Simulation summary

TaPd3Si2 (P4/mmm)
functional: r²SCAN
volume of the unit cell (Z = 1): 87.57 Å³

Ag$_3$AuNi$_2$ (P4/mmm)
functional: OFR2
volume of the unit cell (Z = 1): 87.88 Å³

wurtzite InSb (P63mc)
functional: PBEsol
volume of the unit cell (Z = 2): 137.9 Å³

MgRuSn (P4/nmm)
functional: r²SCAN
volume of the unit cell (Z = 2): 119.3 Å³

Mo$_6$NbTa$_5$ (Immm)
functional: SevenNet-0 (machine-learned potential)
volume of the unit cell (Z = 2): 406.7 Å³

AlN$_3$ScY (P3m1)
functional: PBEsol
volume of the unit cell: 67.47 Å³
number of formula units Z: 1

In2Al4As5P (P3m1)
functional: PBEsol
volume of the unit cell (12 atoms): 289.5 Å³
volume per atom: 24.12 Å³

AlB2-type tantalum diboride
functional: PET-OMAD-S (machine-learned potential)
volume of the unit cell: 27.10 Å³
number of atoms in the cell: 3

CuMg$_3$S$_2$Te$_2$ (C2)
functional: PBEsol
volume of the unit cell (16 atoms): 407.5 Å³

Ti3S3Se2Te (R3)
functional: LDA
volume of the unit cell (hexagonal axes, Z = 3): 536.8 Å³

platinum trifluoride (R$\bar{3}$c)
functional: r²SCAN
volume of the unit cell (hexagonal axes): 329.0 Å³
number of formula units Z: 6

titanium aluminide (Cmcm)
functional: r²SCAN
volume of the unit cell (Z = 4): 130.7 Å³

Zn2Ga2S5 (P1)
functional: r²SCAN
volume of the unit cell: 560.2 Å³
number of atoms in the cell: 27

Cd$_4$CuO$_5$ (C2/c)
functional: r2SCAN+U
volume of the unit cell (Z = 4): 499.6 Å³

Cd$_3$Hg$_3$Mg$_2$Te$_8$ (P222)
functional: PBE
volume of the unit cell: 576.1 Å³
number of formula units Z: 1

h-ditungsten trinitride
functional: HSE06+D3(BJ)
volume of the unit cell: 106.6 Å³
number of atoms in the cell: 10